Simulation summary

V2RhPt (space group No. 123) was studied in DFT (r2SCAN), where its imaginary part of the interband dielectric function at 0.5 eV equals 39, its imaginary part of the interband dielectric function at 0.75 eV equals 35, its imaginary part of the interband dielectric function at 1 eV equals 28, its imaginary part of the interband dielectric function at 1.25 eV equals 27, its imaginary part of the interband dielectric function at 1.5 eV equals 37 and its imaginary part of the interband dielectric function at 2 eV equals 42. AcNiSn2 (space group No. 63) was studied in DFT (r2SCAN), where its imaginary part of the interband dielectric function at 3 eV equals 15 and its imaginary part of the interband dielectric function at 5 eV equals 9.9. U2SnN2 (space group No. 139) was studied in DFT (r2SCAN), where its imaginary part of the interband dielectric function at 3 eV equals 13 and its imaginary part of the interband dielectric function at 5 eV equals 7.0. Within DFT (r2SCAN), Y4Mg3Zn (space group No. 123) is found to have an imaginary part of the interband dielectric function at 3 eV of 11 and an imaginary part of the interband dielectric function at 5 eV of 4.9. Within DFT (r2SCAN), Y3Rh8Bi (space group R3m) is found to have an imaginary part of the interband dielectric function at 3 eV of 17 and an imaginary part of the interband dielectric function at 5 eV of 8.1. Ni4GaAl3 (space group No. 146) was studied in DFT (r2SCAN), where its imaginary part of the interband dielectric function at 0.5 eV equals 25, its imaginary part of the interband dielectric function at 0.75 eV equals 56, its imaginary part of the interband dielectric function at 1 eV equals 39, its imaginary part of the interband dielectric function at 1.25 eV equals 33, its imaginary part of the interband dielectric function at 1.5 eV equals 26 and its imaginary part of the interband dielectric function at 2 eV equals 15. Y2Pt3AgSi4 (space group No. 115) was studied in DFT (r2SCAN), where its imaginary part of the interband dielectric function at 3 eV equals 11 and its imaginary part of the interband dielectric function at 5 eV equals 8.3. Sc2Pd5Cu (space group No. 55) was studied in DFT (r2SCAN), where its imaginary part of the interband dielectric function at 0.5 eV equals 5.0, its imaginary part of the interband dielectric function at 0.75 eV equals 6.2, its imaginary part of the interband dielectric function at 1 eV equals 2.6, its imaginary part of the interband dielectric function at 1.25 eV equals 6.0, its imaginary part of the interband dielectric function at 1.5 eV equals 18 and its imaginary part of the interband dielectric function at 2 eV equals 32. Within DFT (r2SCAN), NiPd2Zn3 (space group No. 123) is found to have an imaginary part of the interband dielectric function at 0.5 eV of 35, an imaginary part of the interband dielectric function at 0.75 eV of 22, an imaginary part of the interband dielectric function at 1 eV of 16, an imaginary part of the interband dielectric function at 1.25 eV of 15, an imaginary part of the interband dielectric function at 1.5 eV of 15 and an imaginary part of the interband dielectric function at 2 eV of 11. Rh2Pt (space group No. 164) was studied in DFT (r2SCAN), where its imaginary part of the interband dielectric function at 0.5 eV equals 185, its imaginary part of the interband dielectric function at 0.75 eV equals 90, its imaginary part of the interband dielectric function at 1 eV equals 62, its imaginary part of the interband dielectric function at 1.25 eV equals 50, its imaginary part of the interband dielectric function at 1.5 eV equals 37 and its imaginary part of the interband dielectric function at 2 eV equals 28. Within DFT (r2SCAN), Pd8CuZn2 (space group No. 12) is found to have an imaginary part of the interband dielectric function at 0.5 eV of 89, an imaginary part of the interband dielectric function at 0.75 eV of 67, an imaginary part of the interband dielectric function at 1 eV of 51, an imaginary part of the interband dielectric function at 1.25 eV of 35, an imaginary part of the interband dielectric function at 1.5 eV of 27 and an imaginary part of the interband dielectric function at 2 eV of 19. Sr2Pd6As5 (space group No. 139) was studied in DFT (r2SCAN), where its imaginary part of the interband dielectric function at 3 eV equals 9.0 and its imaginary part of the interband dielectric function at 5 eV equals 6.1. GaAl2 (space group No. 70) was studied in DFT (r2SCAN), where its imaginary part of the interband dielectric function at 3 eV equals 5.9 and its imaginary part of the interband dielectric function at 5 eV equals 1.1. Within DFT (r2SCAN), La2AgAu4Zn3 (space group No. 115) is found to have an imaginary part of the interband dielectric function at 0.5 eV of 101, an imaginary part of the interband dielectric function at 0.75 eV of 63, an imaginary part of the interband dielectric function at 1 eV of 40, an imaginary part of the interband dielectric function at 1.25 eV of 25, an imaginary part of the interband dielectric function at 1.5 eV of 16 and an imaginary part of the interband dielectric function at 2 eV of 11. NbCuGe (space group No. 139) was studied in DFT (r2SCAN), where its imaginary part of the interband dielectric function at 0.5 eV equals 41, its imaginary part of the interband dielectric function at 0.75 eV equals 53, its imaginary part of the interband dielectric function at 1 eV equals 41, its imaginary part of the interband dielectric function at 1.25 eV equals 29, its imaginary part of the interband dielectric function at 1.5 eV equals 25 and its imaginary part of the interband dielectric function at 2 eV equals 20. Within DFT (r2SCAN), La2RhPt3As4 (space group No. 115) is found to have an imaginary part of the interband dielectric function at 0.5 eV of 48, an imaginary part of the interband dielectric function at 0.75 eV of 46, an imaginary part of the interband dielectric function at 1 eV of 30, an imaginary part of the interband dielectric function at 1.25 eV of 18, an imaginary part of the interband dielectric function at 1.5 eV of 15 and an imaginary part of the interband dielectric function at 2 eV of 17. ZrNb2Al2 (space group No. 127) was studied in DFT (r2SCAN), where its imaginary part of the interband dielectric function at 0.5 eV equals 26, its imaginary part of the interband dielectric function at 0.75 eV equals 27, its imaginary part of the interband dielectric function at 1 eV equals 24, its imaginary part of the interband dielectric function at 1.25 eV equals 18, its imaginary part of the interband dielectric function at 1.5 eV equals 17 and its imaginary part of the interband dielectric function at 2 eV equals 17. Within DFT (r2SCAN), YThPt6 (space group P4/mmm) is found to have an imaginary part of the interband dielectric function at 0.5 eV of 12, an imaginary part of the interband dielectric function at 0.75 eV of 6.5, an imaginary part of the interband dielectric function at 1 eV of 3.3, an imaginary part of the interband dielectric function at 1.25 eV of 3.1, an imaginary part of the interband dielectric function at 1.5 eV of 6.8 and an imaginary part of the interband dielectric function at 2 eV of 27. Within DFT (r2SCAN), Y2NS (space group No. 160) is found to have an imaginary part of the interband dielectric function at 3 eV of 3.0 and an imaginary part of the interband dielectric function at 5 eV of 7.8. BaSnBi (space group Immm) was studied in r2SCAN+rVV10, where its imaginary part of the interband dielectric function at 0.5 eV equals 38, its imaginary part of the interband dielectric function at 0.75 eV equals 19, its imaginary part of the interband dielectric function at 1 eV equals 18, its imaginary part of the interband dielectric function at 1.25 eV equals 19, its imaginary part of the interband dielectric function at 1.5 eV equals 16 and its imaginary part of the interband dielectric function at 2 eV equals 14. SrYRh2In4 (space group Amm2) was studied in DFT (r2SCAN), where its imaginary part of the interband dielectric function at 0.5 eV equals 48, its imaginary part of the interband dielectric function at 0.75 eV equals 36, its imaginary part of the interband dielectric function at 1 eV equals 28, its imaginary part of the interband dielectric function at 1.25 eV equals 25, its imaginary part of the interband dielectric function at 1.5 eV equals 17 and its imaginary part of the interband dielectric function at 2 eV equals 14. Within DFT (r2SCAN), HfPd5As (space group No. 123) is found to have an imaginary part of the interband dielectric function at 3 eV of 15 and an imaginary part of the interband dielectric function at 5 eV of 8.8. BaPd2Al9 (space group No. 191) was studied in DFT (r2SCAN), where its imaginary part of the interband dielectric function at 3 eV equals 17 and its imaginary part of the interband dielectric function at 5 eV equals 4.7. Within DFT (r2SCAN), Y2Pd4AlSi3 (space group No. 115) is found to have an imaginary part of the interband dielectric function at 3 eV of 7.2 and an imaginary part of the interband dielectric function at 5 eV of 7.9.